DFT results

Crystal; Space group; Theory; Result
CaYTeSe; R3m; rev-vdW-DF2; "unit-cell volume (hexagonal axes) 328.6 Å³; number of formula units Z 3"
TaVO5; P21/m; DFT (PBE); unit-cell volume (14 atoms) 185.8 Å³
rock-salt YSe; -; PET-OMAD-S (machine-learned potential); unit-cell volume (8 atoms) 184.2 Å³
K4PbSnGe2; I-4, #82; r2SCAN+rVV10; unit-cell volume (Z = 8) 2182 Å³